r2SCAN predicts that BiRu2La5 (#140) has an energy above hull of 46 meV/atom, a cohesive energy of 4.86 eV/atom, a states at Fermi level of 0.79 per eV per atom, an unenhanced Sommerfeld coefficient of 14.80 mJ/(mol K²), a density of 7.58 g/cm³ and a formation energy with spin-orbit coupling of -0.534 eV/atom.
r2SCAN gives Sn4Zn4La3 (#12) an energy above hull of 28 meV/atom, a cohesive energy of 3.41 eV/atom, a states at Fermi level of 0.31 per eV per atom, an unenhanced Sommerfeld coefficient of 8.1 mJ/(mol K²), a density of 6.96 g/cm³ and a formation energy with spin-orbit coupling of -0.618 eV/atom.
r2SCAN predicts that ScZrMnSi2 (C2/m) has an energy above hull of 20 meV/atom, a cohesive energy of 5.25 eV/atom, a states at Fermi level of 0.38 per eV per atom, an unenhanced Sommerfeld coefficient of 4.50 mJ/(mol K²) and a density of 4.87 g/cm³.
r2SCAN predicts that Ti2Se3 (Cc) has an energy above hull of 6 meV/atom, a cohesive energy of 4.74 eV/atom, a states at Fermi level of 0.41 per eV per atom, an unenhanced Sommerfeld coefficient of 4.80 mJ/(mol K²) and a density of 5.44 g/cm³.
r2SCAN, harmonic gives Be2LiBO4 (#121) a ratio of the lowest phonon gap's upper edge to its lower (1 if there is no gap) by r2SCAN of 1, a zero-point energy by r2SCAN of 117.2 meV per atom and a vibrational entropy at 298 K by r2SCAN of 57.6 J/(mol K).
r2SCAN gives Sr2Pt3Al4Si (P-4m2) an energy above hull of 112 meV/atom, a cohesive energy of 4.85 eV/atom, a states at Fermi level of 0.46 per eV per atom, an unenhanced Sommerfeld coefficient of 10.8 mJ/(mol K²), a density of 7.55 g/cm³ and a formation energy with spin-orbit coupling of -0.866 eV/atom.
r2SCAN+rVV10 predicts that MnZnBaTe3 (#63) has an isochoric heat capacity (50 K) of 82.8 J/(mol K), an isochoric heat capacity (100 K) of 124.8 J/(mol K), an isochoric heat capacity (200 K) of 142.2 J/(mol K), an isochoric heat capacity (298 K) of 146.4 J/(mol K), an isochoric heat capacity (600 K) of 148.8 J/(mol K) and an isochoric heat capacity (1000 K) of 149.4 J/(mol K).
r2SCAN+U predicts that V3CrMg2O8 (#148) has an isochoric heat capacity (50 K) of 15 J/(mol K), an isochoric heat capacity (100 K) of 69 J/(mol K), an isochoric heat capacity (200 K) of 186 J/(mol K), an isochoric heat capacity (298 K) of 253 J/(mol K), an isochoric heat capacity (600 K) of 321 J/(mol K) and an isochoric heat capacity (1000 K) of 339 J/(mol K).
PBEsol+DMFT gives Zr6NiGe2 (P-62m) an electronic heat capacity coefficient γ of 22.671 mJ/(mol K²).
r2SCAN+rVV10 gives Ge0.34Si0.23Se0.43 glass (remark: a learned potential made the glass) a vibrational entropy at 300 K of 4.13 k_B per atom and a zero-point energy of 36.1 meV/atom.
PBEsol+DMFT gives In4RhLa2Ge2 (#139) (keeping the La2RhAl4Ge2 lattice) an electronic heat capacity coefficient γ of 6.426 mJ/(mol K²).
r2SCAN gives AgPd3Sr2As4 (#115) an energy above hull of 21 meV/atom, a cohesive energy of 3.79 eV/atom, a states at Fermi level of 0.30 per eV per atom, an unenhanced Sommerfeld coefficient of 7.0 mJ/(mol K²) and a density of 7.32 g/cm³.
r2SCAN gives PdZr2Ge2 (#12) an energy above hull of 59 meV/atom, a cohesive energy of 5.51 eV/atom, a states at Fermi level of 0.48 per eV per atom, an unenhanced Sommerfeld coefficient of 5.70 mJ/(mol K²) and a density of 8.02 g/cm³.
PET-MAD, harmonic, on a structure that the potential relaxed and DFT didn't gives Y2Ca2O5 (#166) a ratio of the lowest phonon gap's upper edge to its lower (1 if there is no gap) by a learned potential of 1, a zero-point energy by a learned potential of 55.0 meV per atom and a vibrational entropy at 298 K by a learned potential of 196.2 J/(mol K).
r2SCAN gives GaZn5Ag2 (#107) an energy above hull of 86 meV/atom, a cohesive energy of 1.94 eV/atom, a states at Fermi level of 0.22 per eV per atom, an unenhanced Sommerfeld coefficient of 4.08 mJ/(mol K²) and a density of 8.31 g/cm³.
r2SCAN predicts that GaZrPd2 (#59) has an energy above hull of 37 meV/atom, a cohesive energy of 4.94 eV/atom, a states at Fermi level of 0.64 per eV per atom, an unenhanced Sommerfeld coefficient of 6.08 mJ/(mol K²) and a density of 9.51 g/cm³.
r2SCAN gives Zn2RhLa8 (#12) an energy above hull of 39 meV/atom, a cohesive energy of 3.89 eV/atom, a states at Fermi level of 0.88 per eV per atom, an unenhanced Sommerfeld coefficient of 22.8 mJ/(mol K²) and a density of 6.68 g/cm³.
r2SCAN predicts that Au3Zn with 7/24 substitution of Au atoms by Fe (remark: it fails the test of stability) has a volume change on forming from the elements of -0.314 %, a heat of formation of -0.0664 eV/atom and an energy above competing phases of 0.066 eV/atom.
r2SCAN gives PdZrSc (#99) an energy above hull of 52 meV/atom, a cohesive energy of 5.16 eV/atom, a states at Fermi level of 0.73 per eV per atom, an unenhanced Sommerfeld coefficient of 5.19 mJ/(mol K²) and a density of 6.73 g/cm³.
r2SCAN predicts that AlGa5Ca6 (#65) has an energy above hull of 74 meV/atom, a cohesive energy of 2.95 eV/atom, a states at Fermi level of 0.43 per eV per atom, an unenhanced Sommerfeld coefficient of 12.0 mJ/(mol K²) and a density of 3.49 g/cm³.
r2SCAN predicts that CuPt2Pd8 (#12) has an energy above hull of 16 meV/atom, a cohesive energy of 4.40 eV/atom, a states at Fermi level of 1.40 per eV per atom, an unenhanced Sommerfeld coefficient of 36.2 mJ/(mol K²), a density of 13.4 g/cm³ and a formation energy with spin-orbit coupling of -0.037 eV/atom.
r2SCAN predicts that PrRhO3 (Pnma) has an isochoric heat capacity (50 K) of 15.5 J/(mol K), an isochoric heat capacity (100 K) of 42.0 J/(mol K), an isochoric heat capacity (200 K) of 79.5 J/(mol K), an isochoric heat capacity (298 K) of 99.0 J/(mol K), an isochoric heat capacity (600 K) of 117.0 J/(mol K) and an isochoric heat capacity (1000 K) of 122.0 J/(mol K).
r2SCAN predicts that InAgScLa (#216) has an energy above hull of 81 meV/atom, a cohesive energy of 3.69 eV/atom, a states at Fermi level of 0.79 per eV per atom, an unenhanced Sommerfeld coefficient of 7.44 mJ/(mol K²) and a density of 6.55 g/cm³.
PBEsol+DMFT predicts that SnTi3 (#221) has an electronic heat capacity coefficient γ of 17.060 mJ/(mol K²).
PBEsol+DMFT predicts that Sc3Fe2Co6Ni (R-3m) has an electronic heat capacity coefficient γ of 111.92 mJ/(mol K²).
r2SCAN predicts that InCuPr (#189) has an energy above hull of 0.0 meV/atom, a states at Fermi level of 0.61 per eV per atom, an unenhanced Sommerfeld coefficient of 4.29 mJ/(mol K²) and a density of 7.74 g/cm³.
r2SCAN predicts that Pd3NiTiZrHfAs4 (#6) has an energy above hull of 18 meV/atom, a cohesive energy of 4.94 eV/atom, a states at Fermi level of 0.10 per eV per atom, an unenhanced Sommerfeld coefficient of 2.6 mJ/(mol K²), a density of 8.81 g/cm³ and a formation energy with spin-orbit coupling of -0.829 eV/atom.
PBEsol predicts that NbSnK2O6 (#225) has a lowest optical phonon at the zone centre (negative if imaginary) of 152.9 cm⁻¹, a mean linear thermal expansion coefficient at 300 K of 6.316 10⁻⁶/K, a mean Grüneisen parameter at 300 K of 1.122, a heat capacity at constant pressure at 300 K of 211.4 J/(mol K) and an entropy at 298.15 K of 226.9 J/(mol K).
PBEsol+DMFT predicts that a two-dimensional (2D) nanosheet of Pd2CrO6 (#12) (1 layer thick) has an electronic heat capacity coefficient γ of 80.010 mJ/(mol K²).
r2SCAN predicts that hafnium metal (Hf) (#194) has an energy above hull of 65 meV/atom, a cohesive energy of 6.30 eV/atom, a states at Fermi level of 1.16 per eV per atom, an unenhanced Sommerfeld coefficient of 2.73 mJ/(mol K²), a density of 13.17 g/cm³ and a formation energy with spin-orbit coupling of 0.063 eV/atom. As measured, Hf (hex, P63/mmc) has a Sommerfeld coefficient of 2.16 mJ/(mol K²). As measured, Hf (hexagonal, P63/mmc) has a cohesive energy of 6.44 eV per atom and a density of 13.28 g/cm³ (293 K).
r2SCAN, quasi-harmonic to first order, at constant pressure, with the electrons' part, if any predicts that LaSbSiO6 (#182) has a heat capacity at constant pressure at 300 K by r2SCAN of 158.4 J/(mol K).
r2SCAN gives BaZnAsF (P4/nmm) a vibrational entropy (50 K) of 18.0 J/(mol K), a vibrational entropy (100 K) of 53.6 J/(mol K), a vibrational entropy (200 K) of 109.2 J/(mol K), a vibrational entropy (298 K) of 146.4 J/(mol K), a vibrational entropy (600 K) of 214.0 J/(mol K) and a vibrational entropy (1000 K) of 264.8 J/(mol K).